Ba2SnNbO6 in P4/mmm; AM05; volume of the unit cell (10 atoms) 142.0 Å³; volume per atom 14.20 Å³
Sn₃Pd in Pmmn, orthorhombic; r2SCAN; volume of the unit cell (8 atoms) 187.2 Å³
WPbRaO₆ in P312, trigonal; PBEsol; unit cell volume 152.2 Å³; number of formula units Z 1
BAl₂As₃ in P3m1, trigonal; PET-MAD-S 1.6 (machine-learned potential); cell volume (Z = 1) 119.2 Å³